Calculated properties

Crystal & Symmetry & Theory & Remark & Result \\
\hline
TiRuAl2 & No. 123 & OFR2 & - & volume of the unit cell 58.69 Å³; number of formula units Z 1 \\
MnNiSn & No. 216 & WC & - & volume of the unit cell (Z = 4) 194.4 Å³ \\
VMn2Al5 & No. 139 & r2SCAN meta-GGA & - & volume of the unit cell (Z = 2) 224.5 Å³; volume per atom 14.03 Å³ \\
ZrN & P63/mmc & DFT (PBEsol) & - & volume of the unit cell (8 atoms) 94.32 Å³ \\
C2H5O3Re & P21/c & rVV10 & - & volume of the unit cell (Z = 4) 471.5 Å³; volume per atom 10.71 Å³ \\
Mn2Co3GaS8 & R-3m & HSE06 hybrid DFT & not the ground state & volume of the unit cell (hexagonal axes, Z = 3) 715.5 Å³; volume per atom 17.04 Å³ \\
AgCuMgSiSe4 & No. 82 & r2SCAN meta-GGA & - & volume of the unit cell (16 atoms) 375.4 Å³ \\
NbW3SSe7 & No. 8 & r2SCAN+D3(BJ) & - & volume of the unit cell (Z = 2) 492.5 Å³ \\
Ca2(HF)2(AsF6)(HF2)2F & No. 95 & r2SCAN meta-GGA & - & volume of the unit cell 894.4 Å³; number of atoms in the cell 80 \\
Cs2Y10Ta2O21 & P21/m & r2SCAN+rVV10 & - & volume of the unit cell (Z = 2) 1025 Å³ \\
RhIr2Pt2 & No. 12 & r2SCAN meta-GGA & - & volume of the unit cell 145.1 Å³; number of formula units Z 2 \\
Zr3SnO8 & Immm & MACE-MPA-0 (machine-learned potential) & - & volume of the unit cell 317.0 Å³; number of formula units Z 2 \\
Cu2HgSiSe2Te2 & No. 42 & PET-MAD-S 1.6 (machine-learned potential) & - & volume of the unit cell (Z = 4) 810.2 Å³; volume per atom 25.32 Å³ \\
ScCuSe2 & No. 166 & r2SCAN meta-GGA & - & volume of the unit cell (hexagonal axes) 300.4 Å³; number of formula units Z 3 \\
Rh2Te & Pnma & DFT (PBEsol) & - & volume of the unit cell 197.5 Å³; number of atoms in the cell 12 \\
Cd4TlP3 & No. 123 & r2SCAN meta-GGA & - & volume of the unit cell 195.8 Å³; number of formula units Z 1; volume per atom 24.47 Å³ \\